First-principles data

According to MACE-MPA-0 (machine-learned potential), CeCoNiAs<sub>2</sub> (P4/nmm, no. 129) has a unit-cell volume (Z = 2) of 162.7 Å³.